* Hg2Al3GaTe8 [C2]: PET-OMAD-S (machine-learned potential) bulk modulus B0 29 GPa
* La₆GeAs₂ [Amm2]: SevenNet-0 (machine-learned potential) bulk modulus B0 52 GPa
* SnPbBe2SeTe3 [Pm]: DFT (PBEsol) bulk modulus B0 39 GPa
* CaMnRuGe2 [I-4m2]: r2SCAN meta-GGA bulk modulus B0 96 GPa